DFT results

CaAg4 in I4/m, (110) surface, ending in Ag over Ag and Ca
functional: r2SCAN
direction-averaged surface stress (tensile positive): -0.1 N/m

Al2 Ba2 O5 in Imma, mobile holes (h⁺)
functional: HSE06 + spin-orbit coupling
thermoelectric power (TEP) at room temperature with doping of 1e+18 per cubic centimetre: 681 uV/K
thermoelectric power (TEP) at room temperature with doping of 1e+19 per cubic centimetre: 483 uV/K
thermoelectric power (TEP) at room temperature with doping of 1e+20 per cubic centimetre: 292 uV/K
thermoelectric power (TEP) at room temperature with doping of 1e+21 per cubic centimetre: 142 uV/K

MnCN2 (manganese(II) carbodiimide) in R-3m
functional: r2SCAN
elastic modulus c11: 137 GPa
elastic modulus c12: 52.2 GPa
elastic modulus c13: 74.9 GPa
elastic modulus c33: 344 GPa
elastic modulus c44: 13.3 GPa
elastic modulus c14: -4.1 GPa

C12H20CoN10O6 in P-1
functional: r2SCAN+rVV10
V_zz(Co): -13.3 ×10²¹ V/m²
quadrupole asymmetry parameter for cobalt: 0.31
Co NQCC (absolute value): 135 MHz
highest nuclear quadrupole resonance frequency of cobalt: 28.7 MHz

RbCuF5 in P4/mmm
functional: r2SCAN
Bader partial charge averaged over Rb sites: 0.95 e
Bader partial charge averaged over Cu sites: 1.84 e
Bader partial charge averaged over F sites: -0.56 e

Al1 La2 O6 Sc1 in P21/c
functional: r2SCAN
remark: without LO-TO splitting
maximum zone-center phonon frequency (no LO-TO splitting): 720 cm^-1

Au4 Ti1 in I4/m
functional: r2SCAN
rms atomic displacement of titanium per Cartesian direction at 0 K: 0.044 angstrom
rms atomic displacement of gold per Cartesian direction at 0 K: 0.033 angstrom

Ca1 Hf1 O7 Ti2 in P-1, H(i), in the growth that favours it most
functional: r2SCAN with HSE06 band edges
remark: further charges may be stable
defect formation energy of the +1 charge state for E_F at the valence band edge: -1.99 eV
defect formation energy of the -1 charge state for E_F at the valence band edge: 5.72 eV

Sc2MgPt4In in P4/mmm
functional: r2SCAN
E_f: -1.07 eV/atom

K1 Pd2 Se3 in R-3m
functional: r2SCAN
E_f: -0.70 eV/atom

quartz-type germanium oxide, nearest-neighbor F(O)–Si(Ge) pair
functional: HSE06
metastable E(1+/0) - E_VBM: 4.63 eV
metastable E_CBM - E(1+/0): 0.83 eV

ordered Mg0.5Cd0.5Te in R3m
functional: r2SCAN+rVV10
in-plane (ab) electron effective mass: 0.14 m0
electron effective mass along the c axis: 0.18 m0